DFT results

rhombohedral Ba6 Sr7 in R-3m
functional: r2SCAN
orbital-resolved DOS at EF for Ba 5d (eV⁻¹ per Ba atom): 0.63
orbital-resolved DOS at EF for Sr 4d (eV⁻¹ per Sr atom): 0.62

rhombohedral Ir1 La2 Te1 in R3m
functional: r²SCAN+rVV10
orbital-resolved DOS at EF for La 5d (eV⁻¹ per La atom): 0.97
orbital-resolved DOS at EF for La 4f (eV⁻¹ per La atom): 0.078
orbital-resolved DOS at EF for Ir 5d (eV⁻¹ per Ir atom): 0.14
orbital-resolved DOS at EF for Te 5s (eV⁻¹ per Te atom): 0.033
orbital-resolved DOS at EF for Te 5p (eV⁻¹ per Te atom): 0.21

monoclinic Ag2 Ba5 in C2/c
functional: r2SCAN
orbital-resolved DOS at EF for Ba 5d (eV⁻¹ per Ba atom): 1.11
orbital-resolved DOS at EF for Ag 4d (eV⁻¹ per Ag atom): 0.022

Ba2LaMg in P4mm
functional: r2SCAN
orbital-resolved DOS at EF for Ba 5d (eV⁻¹ per Ba atom): 0.96
orbital-resolved DOS at EF for La 5d (eV⁻¹ per La atom): 1.12
orbital-resolved DOS at EF for La 4f (eV⁻¹ per La atom): 0.093